ordered Rb0.5Na1.5AgAs [Pm] | r²SCAN+rVV10 | energy above hull (E_hull): 50 meV atom⁻¹ | cohesive energy Ec: 2.49 eV per atom | calculated density: 4.28 g/cc
BaCaZn2 [Pmc21] | r2SCAN | energy above hull (E_hull): 51 meV atom⁻¹ | cohesive energy Ec: 1.95 eV per atom | calculated density: 3.97 g/cc
Mo2PmTlO8 [P4/nnc] | r2SCAN (remark: 4f levels left out) | energy above hull (E_hull): 0.0 meV atom⁻¹ | calculated density: 5.92 g/cc | formation energy per atom including spin-orbit coupling: -2.419 eV per atom
TlAg3ZrTe4 [P-43m] | r²SCAN+rVV10 | energy above hull (E_hull): 115 meV atom⁻¹ | cohesive energy Ec: 3.46 eV per atom | calculated density: 6.05 g/cc | formation energy per atom including spin-orbit coupling: -0.341 eV per atom
Ti2(PO4)2(SO4) [Cc] | r2SCAN | energy above hull (E_hull): 0.0 meV atom⁻¹ | cohesive energy Ec: 5.65 eV per atom | calculated density: 2.77 g/cc
Mg4Mo3O12 [Pnma] | r²SCAN+U | energy above hull (E_hull): 58 meV atom⁻¹ | calculated density: 4.12 g/cc
SnMnSr2Cl8 [P2/m] | r²SCAN+U+rVV10 | energy above hull (E_hull): 78 meV atom⁻¹ | calculated density: 3.04 g/cc | formation energy per atom including spin-orbit coupling: -2.044 eV per atom
NaGaO2 [R-3m] | r2SCAN | energy above hull (E_hull): 16 meV atom⁻¹ | cohesive energy Ec: 4.44 eV per atom | calculated density: 5.08 g/cc [experiment: NaGaO2 (β-NaFeO2 type, Pna21): density 3.91 g/cm³]
YTlCl6 [R-3] | r²SCAN+rVV10 | energy above hull (E_hull): 44 meV atom⁻¹ | cohesive energy Ec: 3.60 eV per atom | calculated density: 3.99 g/cc | formation energy per atom including spin-orbit coupling: -1.766 eV per atom
YTm2Cs3S6 [C2/m] | r²SCAN+rVV10 (remark: 4f levels left out) | energy above hull (E_hull): 3 meV atom⁻¹ | calculated density: 5.03 g/cc
ferrous hydroxychloride [P2_1/c] | r²SCAN+U | energy above hull (E_hull): 0.0 meV atom⁻¹ | calculated density: 3.19 g/cc
Rb3EuSb2O6 [P-3m1] | r2SCAN | energy above hull (E_hull): 0.0 meV atom⁻¹ | cohesive energy Ec: 4.22 eV per atom | calculated density: 4.99 g/cc | formation energy per atom including spin-orbit coupling: -2.007 eV per atom
NpNa2Cl5 [Cmcm] | r²SCAN+rVV10 | energy above hull (E_hull): 108 meV atom⁻¹ | cohesive energy Ec: 3.95 eV per atom | calculated density: 3.13 g/cc | formation energy per atom including spin-orbit coupling: -2.203 eV per atom
ReFrF8 [P4/nmm] | r2SCAN | energy above hull (E_hull): 0.0 meV atom⁻¹ | calculated density: 5.62 g/cc | formation energy per atom including spin-orbit coupling: -2.465 eV per atom
Sn4OF6 [P2_12_12_1] | r2SCAN | energy above hull (E_hull): 0.0 meV atom⁻¹ | cohesive energy Ec: 4.15 eV per atom | calculated density: 4.67 g/cc | formation energy per atom including spin-orbit coupling: -2.217 eV per atom
C14H15NO5 [P1] | r²SCAN+rVV10 | energy above hull (E_hull): 164 meV atom⁻¹ | cohesive energy Ec: 4.98 eV per atom | calculated density: 1.54 g/cc
K5Y2Si4O13F [P21/m] | r2SCAN | energy above hull (E_hull): 0.0 meV atom⁻¹ | cohesive energy Ec: 5.80 eV per atom | calculated density: 3.19 g/cc
K2Tl(HF2)F4 [P-1] | r2SCAN | energy above hull (E_hull): 52 meV atom⁻¹ | cohesive energy Ec: 3.51 eV per atom | calculated density: 4.43 g/cc | formation energy per atom including spin-orbit coupling: -2.358 eV per atom
C3H11NO7P2Zn [P-1] | r²SCAN+rVV10 | energy above hull (E_hull): 112 meV atom⁻¹ | cohesive energy Ec: 4.30 eV per atom | calculated density: 2.24 g/cc
C16H17NO4 [P21] | r²SCAN+rVV10 | energy above hull (E_hull): 140 meV atom⁻¹ | cohesive energy Ec: 5.01 eV per atom | calculated density: 1.42 g/cc
VNpPaO6 [P-31c] | r²SCAN+U | energy above hull (E_hull): 115 meV atom⁻¹ | calculated density: 8.25 g/cc
Ac2SF4 [R-3m] | r2SCAN | energy above hull (E_hull): 0.0 meV atom⁻¹ | cohesive energy Ec: 6.06 eV per atom | calculated density: 7.49 g/cc | formation energy per atom including spin-orbit coupling: -4.125 eV per atom
Cu3MnSe4O12 [P-1] | r²SCAN+U | energy above hull (E_hull): 26 meV atom⁻¹ | calculated density: 5.29 g/cc
YHoSe2Br2 [Pmm2] | r²SCAN+rVV10 (remark: 4f levels left out) | energy above hull (E_hull): 0.0 meV atom⁻¹ | calculated density: 5.22 g/cc